Simulation summary

Formula & Symmetry & System & Method & Remark & Result \\
\hline
InGa4NAs4 & Cm & (010) facet, film thickness 5.9 Å & HSE06 & - & computed bandgap energy 1.30 eV \\
manganese iron cobalt silicide (MnFeCoSi) & F-43m & - & r²SCAN & - & average volume of manganese atoms by Bader partitioning 9.4 Å³; average volume of iron atoms by Bader partitioning 11.0 Å³; average volume of cobalt atoms by Bader partitioning 11.0 Å³; average volume of silicon atoms by Bader partitioning 11.6 Å³ \\
low quartz (silica) & - & interstitial Zn atom, in the growth limit that most favours this defect & r²SCAN with HSE06 band edges & further charges may be stable & energy of formation for net charge +2 with the electron chemical potential at the VBM -5.02 eV; energy of formation for net charge +1 with the electron chemical potential at the VBM -0.47 eV; energy of formation for net charge 0 with the electron chemical potential at the VBM 4.34 eV \\
Mg-Zn-In compound Mg2ZnIn3 & Cm & - & r²SCAN & - & bulk modulus B0 45 GPa \\
TiAgSn & P63/mmc & - & r²SCAN & - & Ti 3d partial density of states at the Fermi level per eV per Ti atom 1.07; Ag 4d partial density of states at the Fermi level per eV per Ag atom 0.051; Sn 5s partial density of states at the Fermi level per eV per Sn atom 0.009; Sn 5p partial density of states at the Fermi level per eV per Sn atom 0.13 \\
Au3InGaSb & P21/m & - & r²SCAN & - & electric field gradient Vzz at In 4.20 ×10²¹ V/m²; In-site field-gradient asymmetry parameter 0.30; In quadrupolar coupling constant CQ (absolute value) 78.4 MHz; highest nuclear quadrupole resonance frequency of indium 13.0 MHz; electric field gradient Vzz at Ga -3.64 ×10²¹ V/m²; Ga-site field-gradient asymmetry parameter 0.33 \\
tripotassium hydrogen diselenate & C2/c & n-type carriers & HSE06+SOC & - & maximum PF/τ at 300 K 3.0 ×10¹⁰ W/(m K² s); maximum PF/τ at 600 K 8.5 ×10¹⁰ W/(m K² s); maximum PF/τ at 900 K 15 ×10¹⁰ W/(m K² s) \\
AlB3N3Sb & R3m & - & r²SCAN & - & lowest Γ-point phonon frequency excluding acoustic modes (imaginary reported as negative) -50.93 cm⁻¹ \\
Ba3SiO & Pm-3m & - & GGA-PBEsol & - & ΔEf -1.27 eV per atom \\
cubic Cs2TeCl6(110)/cubic InP(110) & - & - & r²SCAN+rVV10 with HSE06 band edges & - & valence band lineup (Cs2TeCl6 measured from InP) -2.30 eV; conduction band lineup (Cs2TeCl6 measured from InP) -0.491 eV \\
SrBO3 & P1 & - & MACE-MPA-0 (machine-learned potential) & without LO-TO splitting & maximum zone-center phonon frequency (no LO-TO splitting) 1384 cm⁻¹ \\
MnSi6C5N2 & I-4m2 & - & r²SCAN & - & volume 10.4 A^3/atom \\
EuMg2Al2N4 & Cm & - & r²SCAN & - & average volume of europium atoms by Bader partitioning 17.8 Å³; average volume of magnesium atoms by Bader partitioning 5.1 Å³; average volume of aluminum atoms by Bader partitioning 4.0 Å³; average volume of nitrogen atoms by Bader partitioning 18.6 Å³ \\
alpha-tin monoxide & - & oxygen divacancy (V_O–V_O) & HSE06 & - & pairing energy (V_O^{×} + V_O^{••} ⇌ (V_O–V_O)^{••}, > 0 is attractive) 0.53 eV; pairing energy (V_O^{×} + V_O^{×} ⇌ (V_O–V_O)^{×}, > 0 is attractive) 0.57 eV \\
potassium aluminum titanium oxide (KAlTiO4) & P31c & - & r²SCAN shifted to the HSE06 gap & - & long-wavelength index of refraction 1.67; high-frequency dielectric constant 2.79; RI at 589 nm 1.70; zero-frequency electronic birefringence Δn(0) 0.003; Δn(589 nm) 0.002; Abbe's number 39 \\
Sc5MnPd4 & P4/mmm & spins ferromagnetic & HSE06 & doubtful & largest local spin magnetic moment μ_spin 3.925 μB \\
Sc-Ru-Sn compound Sc2Ru3Sn & P-3m1 & - & r²SCAN & - & electric field gradient Vzz at Sc 0.74 ×10²¹ V/m²; Sc-site field-gradient asymmetry parameter 0.00; Sc quadrupolar coupling constant CQ (absolute value) 3.93 MHz; highest nuclear quadrupole resonance frequency of scandium 0.843 MHz; electric field gradient Vzz at Sn -4.17 ×10²¹ V/m²; Sn-site field-gradient asymmetry parameter 0.00 \\
lanthanum platinum silver phosphide (La2Pt4AgP3) & P-4m2 & - & r²SCAN & - & imaginary part of the interband dielectric function at 0.5 eV 61; imaginary part of the interband dielectric function at 0.75 eV 22; imaginary part of the interband dielectric function at 1 eV 18; imaginary part of the interband dielectric function at 1.25 eV 17; imaginary part of the interband dielectric function at 1.5 eV 13; imaginary part of the interband dielectric function at 2 eV 14 \\
alpha-sodium amide & Fddd & - & r²SCAN & - & high-frequency dielectric constant 2.41; lattice contribution to the static dielectric constant 2.62; n 1.55; birefringence Δn 0.126; reflectance in the transparent region below the gap 0.047; αe 3.43 Å³ per formula unit \\
cubic silicon diphosphide & - & - & r²SCAN & - & imaginary part of the interband dielectric function at 0.5 eV 0.79; imaginary part of the interband dielectric function at 0.75 eV 0.25; imaginary part of the interband dielectric function at 1 eV 0.40; imaginary part of the interband dielectric function at 1.25 eV 0.22; imaginary part of the interband dielectric function at 1.5 eV 0.38; imaginary part of the interband dielectric function at 2 eV 11 \\
amorphous Ge9Se91 & - & - & r²SCAN with HSE06's shift & a learned potential made the glass & refractive index at a wavelength of 1550 nm 2.562 \\
tetragonal Ba2Nb5O9(001) on hexagonal LiO(10-10) & - & - & r²SCAN+rVV10 & - & shortest interatomic distance across the interface 1.95 Å; interface dipole Δ -1.81 eV \\
scandium hafnium nitride (ScHfN2) & P63/mmc & - & r²SCAN & - & CIE L* 63; CIELAB red-green coordinate a* 10; b* 25; metric chroma C*ab 27 \\
Ru on a ZnO(10-10) substrate & - & - & r²SCAN & - & interfacial energy γ 2.78 J/m2 \\
NaAlW2O8 & C2/c & - & r²SCAN & - & cohesive energy with SOC 6.06 eV per atom \\
CsSnSb & P63mc & - & r²SCAN+rVV10 & - & bulk modulus B0 25 GPa \\
Ca-Sc-Ag compound CaScAg2 & P4/mmm & - & r²SCAN & - & optical reflectivity R at 450 nm 44 %; optical reflectivity R at 550 nm 53 %; optical reflectivity R at 633 nm 56 %; optical reflectivity R at 650 nm 56 % \\
hafnium nickel gallium antimonide (Hf2Ni2GaSb) & I-42d & - & r²SCAN & - & ΔEf -0.72 eV per atom \\
francium potassium erbium chloride (Fr2KErCl6) & Fm-3m & - & r²SCAN+rVV10 & 4f levels left out & energy above hull (E_hull) 0.0 meV atom⁻¹; ρ 4.25 g/cc; formation energy with SOC -2.530 eV per atom \\
Sr-Hg-Sn compound SrHg2Sn2 & C2/m & 119Sn Mössbauer parameters & r²SCAN & - & average Mössbauer isomer shift (IS) referenced to CaSnO3 or SnO2 2.11 mm/s \\
thallium strontium aluminum fluoride (TlSr2Al2F11) & I4/mmm & - & HSE06 & - & computed bandgap energy 7.16 eV \\
MnFe3S4 & P-42m & - & PBEsol+DMFT & - & largest long-lived d-shell local moment in the paramagnetic state 0.888 μB; largest instantaneous d-shell magnetic moment 2.014 μB; ratio of the quasiparticle effective mass to the band mass 1.937 \\